First-principles data

Na2FeS2O8 in C2/c was studied in PBE+U, where its conventional cell volume equals 666.1 Å³ and its number of atoms in the cell equals 52.
Within PBE+U, tetragonal Sr₂MnPt₂O₇ in P4̄2₁m, tetragonal is found to have a conventional cell volume of 378.2 Å³ and a number of formula units Z of 2.
cubic zirconium(IV) oxide in Fm3̄m, cubic was studied in PBE+rVV10L, where its conventional cell volume equals 133.0 Å³ and its number of formula units Z equals 4.
monoclinic TiMoCo₂Si₂ in P2₁/m, monoclinic was studied in GGA-PBE, where its conventional cell volume (12 atoms) equals 153.4 Å³ and its volume per atom equals 12.79 Å³.